formula & space group & case & theory & remark & depth of the dopant acceptor level from the nearest band edge [eV] \\
\hline
Pr3HoO6 & R-3 & Ca on Pr's site & derived from HSE06, and from the study of a defect (r2SCAN, against HSE06's band edges, with one trapped carrier's self-interaction removed) & 4f levels left out & 0.87 \\